First-principles data

Within DFT-r2SCAN, a neutral vacant Mn site (Va(Mn)) in Mn7Pd9 in No. 139 (under Mn-rich growth conditions, 2a site at x = 0, y = 0, z = 0) is found to have a unrelaxed formation energy of 2.28 eV and a change of net moment of 4.6 μB.

A neutral Cu vacancy in CuAlCr4Te8 in F-43m (Cu-rich) was studied in r2SCAN+rVV10, where its unrelaxed formation energy equals 0.25 eV.